Formula  Symmetry  Case  Method  Remark  Energy of cleavage [J/m2]
iron selenide  P4/nmm  2D form, 1 layer  rev-vdW-DF2  doubtful  0.4
I2 Pd5 Sc1  I4/mmm  2D form, 2 layers  PBE+D3(BJ)  -  0.6
1T-TiSSe  P3m1  sheet, 2 layers  rVV10  -  0.4
Mo1 S1 Te1  R3m  2D form, 1 layer  LDA  -  0.3
As2Se3  P21/c  sheet, 2 layers  PBE+D3(BJ)  -  0.5
4H-tin disulfide  -  2D form, 4 layers  CHGNet 0.3.0+D3(BJ) (machine-learned potential)  -  0.4
Cu2 S2 Se2 W1  Fmm2  2D form, 1 layer  PBE+D3(BJ)  -  0.4
Sb2S3  Pnma  sheet, 1 layer  PBE+D3  -  0.5
Cl1 In1 S4 Sb2  C2/m  2D form, 1 layer  PET-OMAD-S+D3(BJ) (machine-learned potential)  -  0.7
Ga1 In5 Se3 Te3  Cm  2D form, 2 layers  r²SCAN+D3(BJ)  -  0.2
S2 Se1 Te1 Zr2  Pm  2D form, 3 layers  PBE+D3(BJ)  -  0.5
NaNbCl6  P21/c  sheet, 1 layer  r²SCAN+D3(BJ)  -  0.2
Nb2 S5  Pmmn  2D form, 1 layer  r²SCAN+rVV10  -  0.2
10H-PbI2  P3m1  sheet, 1 layer  PBE+D3(BJ)  -  0.2
1T-hafnium diselenide  P-3m1  2D form, 1 layer  PET-OMat-S+D3(BJ) (machine-learned potential)  -  0.4
epsilon-gallium selenide  -  2D form, 3 layers  LDA  -  0.1